Calculated properties

- Li₅Nd₃C₂ (P4/mmm), compare: mixture: RPBE (remark: 4f levels left out) E_g (RPBE) 0.00 eV